Computed values

- Cr-Co-Pt compound CrCoPt6 (space group P4mm, no. 99): r2SCAN energy of formation -0.23 eV per atom
- Ba2NbSnO6 (space group P4/mmm): LDA energy of formation -2.92 eV per atom
- ordered CdSe0.625Te0.375 (space group P3m1, no. 156): LDA (remark: doubtful: it includes the strain energy of another functional's geometry) energy of formation -0.44 eV per atom
- Cs2LuInI6 (cesium lutetium indium iodide) (space group P4/mmm, no. 123): r2SCAN energy of formation -1.50 eV per atom
- RbAuBr3 (rubidium gold bromide) (space group C2/m, no. 12): r2SCAN+rVV10 energy of formation -0.96 eV per atom
- Cu2MgGeTe3Se (space group Cm, no. 8): PET-OMat-S (machine-learned potential) energy of formation -0.33 eV per atom
- Hf3NiPd2Ga3 (space group P-6): r2SCAN energy of formation -0.72 eV per atom
- AgMgSe2O6 (space group C2/m, no. 12): r2SCAN energy of formation -1.11 eV per atom